[r2SCAN] VFeSb [F-43m]: phonon free energy at 50 K = 36 meV per atom, phonon free energy at 100 K = 33 meV per atom, phonon free energy at 200 K = 18 meV per atom, phonon free energy at 298 K = -8 meV per atom, phonon free energy at 600 K = -129 meV per atom, phonon free energy at 1000 K = -349 meV per atom
[r2SCAN+D4] ZnInGaTe4 [No. 82]: minimum optical phonon frequency ω_min at the Γ point (imaginary modes negative) = 54.23 cm⁻¹